Calculated properties

HfGeO₄ (P4/nbm) | r2SCAN meta-GGA (remark: doubtful) | unit cell volume: 121.3 Å³ | number of atoms in the cell: 12
CaP₄ (P2₁/c) | DFT (PBEsol) | unit cell volume: 225.7 Å³ | number of atoms in the cell: 10 | volume per atom: 22.57 Å³